Formula  Space group  System  measured  Functional  Remark  Result
monoclinic Ba2B4Se13  P21/c, monoclinic  Ba vacancy, 4e site at (0.1, 0.1, 0.22), most favorable growth conditions for the defect  -  r²SCAN with HSE06 band edges  -  defect formation energy at the valence band maximum (q = -2) 2.52 eV
monoclinic Li2PbMg3O6  C2/m, monoclinic  -  -  r²SCAN+SOC  -  hole-band spin splitting 0.00 meV; k-linear spin-splitting coefficient of the valence band 0.00 eV Å; magnitude of the conduction-band spin splitting 0.00 meV; conduction band spin splitting parameter αc 0.00 eV Å
monoclinic YCrF6  C2/m, monoclinic  -  -  r²SCAN+U+rVV10  -  net magnetic moment μ 0.4 Bohr magnetons per atom
orthorhombic Ag5CuSe4  Immm, orthorhombic  -  -  r2SCAN  -  small-sphere absorption in water over the 400–700 nm range 11 μm²/μm³; small-sphere absorption in water over the 700–1350 nm range 16 μm²/μm³
tetragonal ZrRh6Al  P4/mmm, tetragonal  -  -  SevenNet-0 (machine-learned potential)  -  elastic stiffness c44 63.29 GPa; isotropic Poisson ratio (VRH) 0.401; aggregate compressional wave velocity VP 4.963 km s⁻¹; speed of sound (shear waves, polycrystal) 2.021 km s⁻¹; ΘD (elastic) 276.6 K
orthorhombic C4H6ClNO6S2  P212121, orthorhombic  -  -  r²SCAN+rVV10  -  energy above the convex hull 318 meV atom⁻¹; E_coh 4.28 eV per atom; ρ_calc 1.91 g/cm3
monoclinic CuBeGaSe3  Cm, monoclinic  electrons in the conduction band  -  r²SCAN+SOC  -  Seebeck coefficient (1e+18 cm⁻³ doping, 900 K) -532 μV/K; Seebeck coefficient (1e+19 cm⁻³ doping, 900 K) -350 μV/K; Seebeck coefficient (1e+20 cm⁻³ doping, 900 K) -190 μV/K; Seebeck coefficient (1e+21 cm⁻³ doping, 900 K) -78 μV/K
triclinic Ag4Al3  P-1, triclinic  -  -  r2SCAN  -  elastic stiffness C45 5.8 GPa; elastic stiffness C46 15.0 GPa; elastic stiffness C56 1.1 GPa
trigonal LaZrNi2P2  P-3m1, trigonal  -  -  r2SCAN  -  Vzz(La) -4.59 ×10²¹ V/m²; EFG asymmetry parameter η at the La site 0.00; absolute value of the nuclear quadrupole coupling constant of lanthanum 22.8 MHz; highest pure quadrupole resonance frequency of lanthanum 4.90 MHz; Vzz(Zr) -0.52 ×10²¹ V/m²; EFG asymmetry parameter η at the Zr site 0.00
trigonal TiP2H8Br6  P-3m1, trigonal  -  -  r²SCAN+rVV10  -  energy above the convex hull 3 meV atom⁻¹; E_coh 2.88 eV per atom; ρ_calc 3.18 g/cm3
triclinic NaPb2PuBr8  P-1, triclinic  -  -  r²SCAN+U  -  calculated bandgap 1.9 eV
rhombohedral NiAgCu4Al2  R3m, rhombohedral  -  -  r2SCAN  -  DOS within ~0.2 eV of EF 0.297 states/eV per atom
cubic Ta4CuC  P213, cubic  -  -  r2SCAN  -  net magnetic moment μ 0.0 Bohr magnetons per atom
orthorhombic CaCu4O3  Pmmm, orthorhombic  -  -  r2SCAN  -  ΔHf -1.1 eV per atom
trigonal TiMnCrO6  P312, trigonal  [0001]–[1-100] shear strain: +3.6%  -  r2SCAN  not the ground state; doubtful: the cells may differ in a second way, such as a distortion that only some of them made, so their differences needn't come from the stated change  elastic strain energy -0.385 meV atom⁻¹; shear stress 3.626 GPa
triclinic Rb7NaBe2O6  P-1, triclinic  -  -  r2SCAN  -  calculated bandgap 2.6 eV
tetragonal LaPt5Al2  I4/mmm, tetragonal  -  -  r2SCAN  -  DOS within ~0.2 eV of EF 0.270 states/eV per atom; Hill shear modulus 44.78 GPa; E_VRH 123.2 GPa; elastic stiffness c11 237.5 GPa; elastic stiffness c12 135.5 GPa; elastic stiffness c13 133.5 GPa
hexagonal NaPd3Tl5  P6/mmm, hexagonal  -  -  r2SCAN  -  shear modulus 7 GPa; Young modulus 21 GPa
monoclinic ZrNbO4  C2/m, monoclinic  -  -  r2SCAN  -  elastic stiffness C46 -11.1 GPa
tetragonal HfRuCuSi2  I-4m2, tetragonal  +1.5% (001) biaxial strain  -  PBEsol  without LO-TO splitting  highest optical phonon frequency at Γ 537 cm⁻¹
interface of BiSc0.5In0.5O3 with Sr0.5Ca0.5ZrO3 on BiScO3(001)  -  -  -  a dielectric-dependent hybrid+SOC  this method failed a lab check: barrier for electrons  electron barrier from BiSc0.5In0.5O3 into Sr0.5Ca0.5ZrO3 1.114 eV
HfSiO4(101) grown on ZrSe2(0001), fit 2  -  -  -  r²SCAN+rVV10  -  work of separation 0.504 J m⁻²; shortest nearest-neighbor distance across the interface 2.86 Å; interface dipole potential 0.418 eV
triclinic Ba2Cu7(AsO4)6  P-1, triclinic  -  -  r2SCAN  -  NV (300 K) 3.6e+20 cm⁻³; separation of the two highest valence bands in the VBM spin channel 0.01 eV; separation of the valence-band edges of the two spin channels 0.31 eV
monoclinic Ba6As2PCl3  C2/m, monoclinic  -  -  r²SCAN+rVV10  -  number of 5p electrons per barium atom in filled states 6.0; occupied Ba 5p band center relative to the valence band maximum -12.87 eV; number of 4s electrons per arsenic atom in filled states 1.8; occupied As 4s band center relative to the valence band maximum -8.28 eV; number of 4p electrons per arsenic atom in filled states 5.0; occupied As 4p band center relative to the valence band maximum -0.35 eV
tetragonal Zr10MnBi5  I422, tetragonal  -  -  r2SCAN  -  net magnetic moment μ 0.0 Bohr magnetons per atom
TiAl(101)/corundum-type Al2O3(11−20)  -  -  -  r²SCAN+rVV10  this method failed a lab check: a work of adhesion's change between two substrates  work of separation 1.74 J m⁻²; Wad (capped at 2γ_metal) 1.74 J m⁻²; contact angle 99 degrees
triclinic K2S2O8 (KPS)  P-1, triclinic  -  refractive index 1.4669 (triclinic)  r²SCAN shifted to the HSE06 gap  -  long-wavelength refractive index 1.54; ε_inf 2.37; n at 589 nm 1.55; optical birefringence (λ → ∞) 0.105; double refraction for 589 nm light 0.112; Vd 73
monoclinic MoTe2O7  P21/c, monoclinic  -  -  r2SCAN  -  band center of the strongest IR absorption 605 cm⁻¹; intensity of the strongest infrared line 1236 km/mol; sum of infrared (IR) band intensities 10207 km/mol; highest LO frequency of the IR-active modes 950 cm⁻¹
orthorhombic CuAgAu14  Amm2, orthorhombic  -  -  r2SCAN  -  Vzz(Cu) 0.98 ×10²¹ V/m²; EFG asymmetry parameter η at the Cu site 0.39; absolute value of the nuclear quadrupole coupling constant of copper 5.24 MHz; highest pure quadrupole resonance frequency of copper 2.69 MHz; Vzz(Ag) 2.65 ×10²¹ V/m²; EFG asymmetry parameter η at the Ag site 0.30
hexagonal NdCo4B  P6/mmm, hexagonal  -  -  r2SCAN  -  bare intraband plasma frequency ħω_p 3.11 eV; minimum unscreened plasma energy over polarizations 2.69 eV; position of the lowest plasmon resonance 14.85 eV; −ε1/ε2 at 633 nm 0.14; total solar absorptance of an opaque surface 39 %; daylight transmittance of a 10 nm film 21 %
monoclinic Na3Ba2NpSe6  C2/m, monoclinic  -  -  r²SCAN+rVV10 shifted to the HSE06 gap  -  real part of the refractive index for E ∥ a at 589 nm 2.36; refractive index at 589 nm for light polarized along b 2.46; RI (λ = 589 nm, ⊥ ab plane) 2.50
monoclinic C14H17ClO3S  P21, monoclinic  -  -  HSE06  -  calculated minimum direct band gap 4.96 eV; calculated Eg (with SOC) 4.89 eV